Computed values

crystal & space group & method & remark & result \\
\hline
(H3O)UO2(PO4)·3H2O & No. 4 & r2SCAN+rVV10 & - & unit cell volume (42 atoms) 417.1 Å³ \\
NiAgGa4 & No. 123 & BEEF-vdW & - & unit cell volume (Z = 1) 109.4 Å³ \\
GaAl2As3 & No. 156 & GGA-PBE & - & volume of the conventional unit cell 141.7 Å³; number of atoms in the cell 6 \\
HoAu3Al7 & No. 167 & r2SCAN+rVV10 & - & volume of the conventional unit cell (hexagonal axes) 1162 Å³; number of atoms in the cell 66; volume per atom 17.60 Å³ \\
Re2B & No. 70 & r²SCAN & - & volume of the conventional unit cell 551.5 Å³; number of atoms in the cell 48 \\
B2NP & P3m1 & PET-OMat-S (machine-learned potential) & - & volume of the unit cell (Z = 1) 35.21 Å³ \\
CoGa3 & P42/mnm & r2SCAN+rVV10 & - & unit cell volume (16 atoms) 241.9 Å³ \\
Cd2Sn2As3P & No. 5 & r2SCAN+rVV10 & - & volume of the conventional unit cell 435.7 Å³; number of formula units Z 2 \\
Fe2UO6 & No. 162 & r2SCAN+U & - & volume of the unit cell 104.0 Å³; number of atoms in the cell 9 \\
LaTiVO6 & P-1 & r²SCAN & - & unit cell volume (72 atoms) 972.0 Å³; volume per atom 13.50 Å³ \\
Ti3MoCo2Si3 & No. 38 & r2SCAN+rVV10 & - & volume of the conventional unit cell (Z = 2) 241.1 Å³ \\
Ti3CrC & No. 115 & r²SCAN & - & cell volume (80 atoms) 1127 Å³ \\
AgInCuSn & No. 6 & PET-MAD-S 1.6 (machine-learned potential) & - & conventional cell volume 161.5 Å³; number of atoms in the cell 8; volume per atom 20.19 Å³ \\
CuAu2In2 & No. 164 & PET-OMat-S (machine-learned potential) & - & cell volume V (5 atoms) 102.3 Å³ \\
RhPd & P-6m2 & HSE12 & doubtful: a missing or small moment may come from starting with too little spin, or none & unit-cell volume (2 atoms) 28.59 Å³ \\
wurtzite HgSe & P63mc & Stillinger-Weber (force field) & - & unit cell volume 112.6 Å³; number of formula units Z 2 \\